{"formula": "Hg3Se2Te", "sg": "C222, #21", "xc": "DFT-PBEsol", "cell volume (24 atoms) [Å³]": 735.6}
{"formula": "FeCrO3", "sg": "R-3, #148", "xc": "rigid-ion Morse (force field)", "unit-cell volume (hexagonal axes, Z = 6) [Å³]": 290.0}
{"formula": "GeCl2", "sg": "Pnma", "xc": "DFT-r2SCAN", "cell volume [Å³]": 324.7, "number of formula units Z": 4}
{"formula": "ordered Mg0.5Cd0.5S", "sg": "Pmc21, #26", "xc": "DFT-PBEsol", "cell volume (8 atoms) [Å³]": 189.0, "volume per atom [Å³]": 23.62}
{"formula": "CuNiLiAs", "sg": "P4/nmm, #129", "xc": "DFT-PBE", "unit cell volume (8 atoms) [Å³]": 99.60, "volume per atom [Å³]": 12.45}
{"formula": "Re2MoTi", "sg": "Fm-3m, #225", "xc": "DFT-PBE", "cell volume [Å³]": 244.0, "number of formula units Z": 4}
{"formula": "W4N3", "sg": "I4/mmm", "xc": "DFT-PBE", "unit-cell volume (Z = 2) [Å³]": 157.9}
{"formula": "Zn2CdMgSeS3", "sg": "Cm, #8", "xc": "r2SCAN+D3(BJ)-ATM", "unit cell volume [Å³]": 355.4, "number of formula units Z": 2, "volume per atom [Å³]": 22.21}
{"formula": "ordered PbGe0.4Sn0.6", "sg": "Imm2, #44", "xc": "N12", "unit cell volume [Å³]": 727.1, "number of atoms in the cell": 20, "volume per atom [Å³]": 36.35}
{"formula": "In3MnY7Pr", "sg": "P63mc, #186", "xc": "DFT-PBE", "unit-cell volume (24 atoms) [Å³]": 677.5}
{"formula": "Al2Zn4Ti3", "sg": "C2/m, #12", "xc": "DFT-r2SCAN", "unit cell volume [Å³]": 273.4, "number of formula units Z": 2, "volume per atom [Å³]": 15.19}
{"formula": "V4Li2Na2Se5S3", "sg": "Cm, #8", "xc": "DFT-r2SCAN", "cell volume [Å³]": 543.9, "number of formula units Z": 2}